Calculated properties

InAlPSb in P3m1, Bi substituting for Sb, 25% Bi; BLYP; density of states N(E) averaged over approximately E_F ± 0.4 eV 0.139 states/eV per atom
B2 YMg in Pm3̄m; vdW-DF-cx; orientation-averaged shear modulus G 20.4 GPa; polycrystalline elastic modulus E 50.5 GPa; vs measured: shear modulus 26.8 GPa (Voigt average from measured stiffnesses)
TiSi₂(001) (Fddd)/monoclinic Ta₂O₅(100); r2SCAN+rVV10 (remark: this method failed a lab check: work of separation); interfacial work of separation 1.43 J m⁻²
SrPd4CuSb2 in R-3m; DFT (r2SCAN); unscreened free-carrier plasma energy ħω_p 4.67 eV; smallest principal Drude plasma energy ħω_p 2.47 eV; position of the lowest plasmon resonance 12.16 eV; α_s (opaque sample) 41 %; VLT (10 nm film) 30 %; width of the hyperbolic frequency range 0.06 eV